We ran MVS on a phosphorus-for-sulfur substitution (P_S) in BiCa2S (R-3m) (substitution level 1/7) and found that its density of states within about 0.4 eV of the Fermi level is 0.079 states/eV per atom.
When an aluminum-for-magnesium substitution (Al_Mg) (site 1 of 3) in Ga6ZnMg5 (Immm) (substitution level 1/15) is calculated with DFT (LDA), the density of states within about 0.4 eV of the Fermi level is 0.346 states/eV per atom.